r²SCAN run on Pd2Pt9In [P4/mmm, tetragonal] finished: energy above hull (E_hull) = 8 meV per atom, cohesive energy (E_coh) = 5.31 eV atom⁻¹, density of states at the Fermi level = 1.36 per eV per atom, band-structure Sommerfeld coefficient γ_band = 38.5 mJ/(mol K²), density ρ = 18.61 g/cc, formation energy per atom including spin-orbit coupling = -0.153 eV atom⁻¹
r²SCAN run on NiAu2Zn2 [C2/m] finished: energy above hull (E_hull) = 65 meV per atom, cohesive energy (E_coh) = 3.03 eV atom⁻¹, density of states at the Fermi level = 0.36 per eV per atom, band-structure Sommerfeld coefficient γ_band = 4.30 mJ/(mol K²), density ρ = 13.3 g/cc, formation energy per atom including spin-orbit coupling = -0.159 eV atom⁻¹
r²SCAN run on RuCu3Al4 [P4/mmm, tetragonal] finished: energy above hull (E_hull) = 58 meV per atom, cohesive energy (E_coh) = 4.42 eV atom⁻¹, density of states at the Fermi level = 0.35 per eV per atom, band-structure Sommerfeld coefficient γ_band = 6.72 mJ/(mol K²), density ρ = 6.40 g/cc
PBEsol+DMFT run on FeRuAl2 [P4/mmm, tetragonal] finished: Sommerfeld coefficient = 23.272 mJ/(mol K²)
PBEsol+DMFT run on LaCoNiP2 [I-4m2, tetragonal], -1% biaxial strain in the (001) plane finished: Sommerfeld coefficient = 20.740 mJ/(mol K²)
PBEsol+DMFT run on Ti2Mn2Ni2GaAl [P-4m2, tetragonal] finished: Sommerfeld coefficient = 4.560 mJ/(mol K²)
r²SCAN+U run on CsV2WO8 [P-3m1, trigonal] finished: energy above hull (E_hull) = 45 meV per atom, density of states at the Fermi level = 0.11 per eV per atom, band-structure Sommerfeld coefficient γ_band = 3.0 mJ/(mol K²), density ρ = 4.12 g/cc, DOS(E_F) (with SOC) = 0.10 per eV per atom
r²SCAN run on La2Pd4InAl [P-3m1, trigonal] finished: energy above hull (E_hull) = 39 meV per atom, cohesive energy (E_coh) = 4.64 eV atom⁻¹, density of states at the Fermi level = 0.48 per eV per atom, band-structure Sommerfeld coefficient γ_band = 9.04 mJ/(mol K²), density ρ = 8.16 g/cc
PBEsol+DMFT run on L12 titanium trialuminide (TiAl3) [Pm-3m, cubic] finished: Sommerfeld coefficient = 5.852 mJ/(mol K²)
r²SCAN run on Ca2Pd3CuGe4 [P-4m2, tetragonal] finished: energy above hull (E_hull) = 49 meV per atom, cohesive energy (E_coh) = 4.19 eV atom⁻¹, density of states at the Fermi level = 0.44 per eV per atom, band-structure Sommerfeld coefficient γ_band = 10.4 mJ/(mol K²), density ρ = 6.76 g/cc
r²SCAN+rVV10 run on PtSe2F [P-1, triclinic] finished: vibrational contribution to the entropy at 100 K = 46.4 J/(mol K), vibrational contribution to the entropy at 200 K = 97.6 J/(mol K), vibrational contribution to the entropy at 298 K = 133.2 J/(mol K), vibrational contribution to the entropy at 600 K = 200.0 J/(mol K), vibrational contribution to the entropy at 1000 K = 250.4 J/(mol K)
r²SCAN run on LaRuRhB2 [F222] finished: energy above hull (E_hull) = 0.0 meV per atom, cohesive energy (E_coh) = 6.33 eV atom⁻¹, density of states at the Fermi level = 0.25 per eV per atom, band-structure Sommerfeld coefficient γ_band = 2.90 mJ/(mol K²), density ρ = 8.00 g/cc
PBEsol+DMFT run on WPt2Ni, thin film exposing the (100) face, about 10 Å thick ({110} on the underlying tetragonal axes) finished: Sommerfeld coefficient = 6.368 mJ/(mol K²)
r²SCAN run on Sc5MgBi3 [P63/mcm, hexagonal] finished: energy above hull (E_hull) = 109 meV per atom, cohesive energy (E_coh) = 3.71 eV atom⁻¹, density of states at the Fermi level = 0.67 per eV per atom, band-structure Sommerfeld coefficient γ_band = 14.22 mJ/(mol K²), density ρ = 6.83 g/cc, formation energy per atom including spin-orbit coupling = -0.489 eV atom⁻¹
r²SCAN run on CeIrIn5 [P4/mmm, tetragonal] finished: energy above hull (E_hull) = 0.0 meV per atom, cohesive energy (E_coh) = 3.82 eV atom⁻¹, density of states at the Fermi level = 0.50 per eV per atom, band-structure Sommerfeld coefficient γ_band = 8.19 mJ/(mol K²), density ρ = 9.09 g/cc, formation energy per atom including spin-orbit coupling = -0.520 eV atom⁻¹; vs expt.: Sommerfeld coefficient = 749 mJ/(mol K²) (specific heat)
PBEsol, harmonic run on zircon-type yttrium vanadate (YVO4), element: V finished: ratio of upper to lower edge frequency of the lowest phonon band gap (PBEsol, 1 if no gap) = 1.55, PBEsol zero-point energy = 71.3 meV per atom, harmonic lattice entropy at 298 K from PBEsol phonons = 117.6 J/(mol K), average V vibrational frequency (PBEsol) = 424 cm^-1, V-sublattice mean force constant with the PBEsol functional = 797 N/m, 1D u_rms (V, 0 K, PBEsol) = 0.0371 angstrom